{"compound": "SnBiF5", "space_group": "C2/c", "method": "PBEsol+D3(BJ)", "remark": "doubtful: it includes the strain energy of another functional's geometry", "formation enthalpy [eV atom⁻¹]": -2.27}
{"compound": "C18H14OS2", "space_group": "P-1", "method": "r2SCAN+rVV10", "energy above the convex hull [meV/atom]": 181, "E_coh per atom [eV atom⁻¹]": 5.18, "ρ_calc [g/cm³]": 1.47}